Computed values

Q: What does HSE06 give for CdGa4P4S [Cm]?
A: The magnetic moment per formula unit is 0.00 μB.

Task: estimate the r2SCAN+rVV10 result for ZnSnS3 [R3m].
Answer: net moment per formula unit 0.00 μB